The point defect O_i in PbAs2O6 in P-31m, trigonal was studied in r2SCAN with HSE06 band edges, where its transition level above valence band (+1/0) equals 0.44 eV, its transition level below conduction band (+1/0) equals 3.42 eV, its transition level above valence band (0/-1) equals 2.22 eV, its transition level below conduction band (0/-1) equals 1.64 eV, its transition level above valence band (-1/-2) equals 2.30 eV and its transition level below conduction band (-1/-2) equals 1.56 eV. The point defect Vac_N in C14H14N12O6Zn in P-1, triclinic (site 2i at 0.0 0.1 0.24) was studied in hybrid DFT (HSE06) (remark: further charges may be stable), where its transition level above valence band (0/-1) equals 2.90 eV and its transition level below conduction band (0/-1) equals 1.24 eV. Within r2SCAN+rVV10 with HSE06 band edges, the point defect H_i in SrCa2BiN in P4/mmm, tetragonal (remark: further charges may be stable) is found to have a transition level above valence band (+1/-1) of 0.75 eV and a transition level below conduction band (+1/-1) of 0.08 eV. The point defect Se_I in TaTe4I in P-1, triclinic was studied in r2SCAN+rVV10 with HSE06 band edges, where its transition level above valence band (+1/0) equals 0.07 eV, its transition level below conduction band (+1/0) equals 0.61 eV, its transition level above valence band (0/-1) equals 0.21 eV and its transition level below conduction band (0/-1) equals 0.47 eV.